First-principles data

crystal  symmetry  system  theory  remark  result
TiNbZn<sub>4</sub>  F-43m  neutral interstitial B (B<sub>i</sub>), 24-atom cell, μ<sub>i</sub> = μ<sub>i</sub>(pure element)  optB88-vdW  doubtful: it includes the strain energy of another functional's geometry  E<sub>f</sub> 1.4 eV
InPuBr<sub>5</sub>  P-1  -  r2SCAN+rVV10  -  atomic volume 34 Å3/atom
ordered TiAuAl<sub>0.75</sub>In<sub>0.25</sub>  Imm2  -  PBEsol  -  Hill-averaged shear modulus G<sub>H</sub> 58.26 GPa; isotropic Young's modulus in the Voigt–Reuss–Hill (VRH) scheme 153.6 GPa; frequency of the highest optical mode at Γ in the computed cell 340.6 1/cm; E<sub>mix</sub> (ref. TiAuAl and TiAuIn, both P63/mmc) 6.847 meV per atom; Poisson's ratio ν<sub>H</sub> in the Hill approximation 0.318; polycrystalline longitudinal sound velocity 4.701 km/s
Sc<sub>5</sub>Co<sub>4</sub>Cu  P4/mmm  -  LDA  -  density of states N(E) averaged over approximately E<sub>F</sub> ± 0.2 eV 0.532 states/eV per atom
cubic HfO<sub>2</sub>(110) with a cubic LuNiSb(110) overlayer  -  -  r2SCAN+rVV10 with HSE06 band edges  -  ΔE<sub>v</sub> (film relative to the substrate) 4.55 eV; ΔE<sub>c</sub> (film relative to the substrate) -0.53 eV
BaSr<sub>2</sub>O  Fd-3m  -  r2SCAN+rVV10  -  atomic volume 43 Å3/atom
SrNiPdAs<sub>2</sub>  I4/mmm  -  r²SCAN  -  free-carrier plasma energy without interband screening 3.69 eV; smallest eigenvalue of the unscreened plasma frequency tensor 2.04 eV; lowest plasmon frequency 14.91 eV; localised surface plasmon Q factor (−ε<sub>1</sub>/ε<sub>2</sub>) for 633 nm light 0.20; total solar absorptance of an opaque surface 44 %; luminous transmittance of a 10 nm thick film 38 %
MgCuSi2As4  I-4  -  r²SCAN  -  atomic volume 22 Å3/atom
KAs4O6Br  P6/mmm  -  r2SCAN+rVV10  -  As–O nearest-neighbor distance 1.80 Å; K–O nearest-neighbor distance 3.07 Å; As–Br nearest-neighbor distance 3.55 Å
triclinic BaNbF6  P-1, No. 2  -  HSE06  -  calculated minimum direct band gap 2.38 eV
SrAgGa<sub>2</sub>Sn  Imm2  -  r²SCAN  -  reflection dip wavelength λ<sub>dip</sub> 430 nm; R<sub>min</sub> at the reflectivity dip 55 %
YAuS<sub>2</sub>  R-3m  carriers: holes  a thermal average over PBEsol's bands (fitted to HSE06's, with spin-orbit coupling)  -  valence-band conductivity effective mass based on HSE06 bands 0.535 m0
Ti5Ta2Rh  Fmm2  -  r²SCAN  -  lightness (L*) 81; CIELAB a* -3; CIE b* 5; colour coordinate C* (CIELAB) 6
YRu2P2  I4/mmm  -  r²SCAN  -  B<sub>0</sub> 171 GPa
CoVWN<sub>4</sub>  C222<sub>1</sub>  -  r²SCAN  -  formation enthalpy -0.5 eV/atom
ZrNb<sub>2</sub>Mo  Immm  -  r²SCAN  -  elastic modulus c<sub>44</sub> 74.3 GPa; elastic modulus c<sub>55</sub> 58.3 GPa; elastic modulus c<sub>66</sub> 13.4 GPa
MoSTe  C2/m  -  rVV10  -  calculated bandgap 0.0 eV
C<sub>11</sub>H<sub>14</sub>O<sub>3</sub>S<sub>2</sub>  P2<sub>1</sub>  -  HSE06  -  calculated minimum direct band gap 4.32 eV; calculated electronic band gap E<sub>g</sub> with SOC included 4.24 eV
Ti4C5  I4/m  -  r²SCAN  -  density of states N(E) averaged over approximately E<sub>F</sub> ± 0.2 eV 0.352 states/eV per atom
CdGeSe<sub>2</sub>  P4/mmm  -  PBEsol  -  formation enthalpy -0.4 eV/atom
PdTe5  P2/m  -  r2SCAN+rVV10  -  B<sub>0</sub> 42 GPa
LaCu3Cr4O12  Im-3  -  r²SCAN  -  average spin moment per Cr atom including induced moments 2.6 Bohr magnetons
RbRa4B3N6  Im-3m  -  AFQMC on the volume (with the RPA's size correction)  -  AFQMC atomic volume 20.18 Å3/atom; AFQMC volume correction -1.3 %; bulk modulus K calculated with AFQMC 62 GPa
Ba7Ge6  Pnma  -  r²SCAN  -  Fermi-level density of states 0.59 per eV per atom